Calculated properties

Task: estimate the r²SCAN result for orthorhombic CoGe2IrTi2 (Pmc21).
Answer: unit-cell volume 173.0 Å³ and number of atoms in the cell 12

Q: What does r²SCAN give for KCdSb (P63/mmc)?
A: The volume of the unit cell is 207.6 Å³ and the number of atoms in the cell is 6.

Task: estimate the r²SCAN result for FeVO3 (R3c).
Answer: cell volume (hexagonal axes, 30 atoms) 299.9 Å³

Task: estimate the MACE-MPA-0 (machine-learned potential) result for cubic BiNaO6PbTi (F-43m).
Answer: volume of the conventional unit cell (Z = 4) 543.1 Å³

Q: What does r2SCAN+rVV10 give for cubic Bi3Lu4Te (Pm-3m)?
A: The cell volume V is 231.7 Å³ and the number of formula units Z is 1.

Q: What does r2SCAN+D3(BJ) give for monoclinic ordered W0.5Mo0.5Te2 (P21/m)?
A: The unit cell volume (12 atoms) is 310.8 Å³.

Q: What does GGA-PBEsol give for monoclinic CsKLiSb (P21/m)?
A: The unit cell volume is 300.7 Å³ and the number of atoms in the cell is 8.

Task: estimate the GGA-PBE result for Mg4LaNi (P-62m).
Answer: volume of the conventional unit cell 407.5 Å³ and number of atoms in the cell 18